DFT results

r²SCAN gives Pt$_{5}$Ag$_{4}$ in I4/mmm, tetragonal an ε′(633 nm) of -13 and an ε″(633 nm) of 17.
r²SCAN gives a dilute Al solute in Mo2C in P-31m (remark: it replaces Mo) an enthalpy of solution at saturation of 1.08 eV and a change in volume on solute incorporation of -1.3 Å³ per solute atom.
PET-MAD-S 1.6 (machine-learned potential) gives WNb$_{2}$Si$_{2}$ in P4/mbm, tetragonal a cell volume per atom of 15 Å³ per atom.
HSE predicts that C4H5CdClN2O3 in P21/c has a computed E$_{g}$ of 5.3 eV.
r2SCAN+rVV10 predicts that CsCu$_{2}$Mn$_{3}$Te$_{6}$ in C2/m, monoclinic has a Cu 3d PDOS at E$_{F}$ (states/eV/Cu atom) of 0.16, a Mn 3d PDOS at E$_{F}$ (states/eV/Mn atom) of 0.21, a Te 5s PDOS at E$_{F}$ (states/eV/Te atom) of 0.009 and a Te 5p PDOS at E$_{F}$ (states/eV/Te atom) of 0.55.
r²SCAN predicts that LaCuAg$_{2}$ in C2/c, monoclinic has an average Bader charge of La of 1.45 e, an average Bader charge of Cu of -0.37 e and an average Bader charge of Ag of -0.54 e.
GGA-PBEsol predicts that K$_{2}$SnBr$_{6}$ in I4/m, tetragonal (remark: doubtful) has a directionally averaged hole effective mass (harmonic mean) of 1.452 mₑ.
r2SCAN+U shifted to the HSE06 gap gives Na4MnTeO6 in C2 a refractive index along c* at a wavelength of 589 nm of 1.76, a refractive index n$_{b}$ at 589 nm of 1.79 and a RI at 589 nm (along a) of 1.80.
r²SCAN gives Ca$_{2}$CoPt$_{4}$Ge$_{3}$ in P$\bar{4}$m2, tetragonal a resistivity–mean free path product along the worst axis of 55.4 ×10⁻¹⁶ Ω m².
r²SCAN gives V$_{3}$W$_{3}$Al$_{2}$ in R32, rhombohedral a cell volume per atom of 14 Å³ per atom.
HSE06 with spin–orbit coupling gives n-type carriers in BaSr$_{3}$Si$_{2}$ in Pmc2$_{1}$, orthorhombic a peak τ-scaled power factor σS²/τ at 600 K of 14 ×10¹⁰ W/(m K² s) and a peak τ-scaled power factor σS²/τ at 900 K of 22 ×10¹⁰ W/(m K² s).
HSE06+D3 predicts that C$_{6}$H$_{10}$Cl$_{4}$N$_{4}$Sn in P$\bar{1}$, triclinic (at 2 GPa) has a first-shell H bond distance (max.) of 1.078 Å and a volumetric change of -13.34 %.